DFT results

Formula & Space group & Theory & Result \\
\hline
CrSe₄Ti & P2/m & r2SCAN+rVV10 & net magnetisation M of the isolated layer 2.42 μB per formula unit; vertical distance between the top and bottom atoms of a layer 3.11 Å; bulk interlayer spacing 6.25 Å; closest atomic contact between neighboring layers 3.71 Å \\
Cl₆IrZn & C2 & r2SCAN+rVV10 & net magnetisation M of the isolated layer 1 μB per formula unit; vertical distance between the top and bottom atoms of a layer 2.66 Å; layer strain upon isolation from the bulk 0.2 %; bulk interlayer spacing 5.62 Å; closest atomic contact between neighboring layers 3.49 Å \\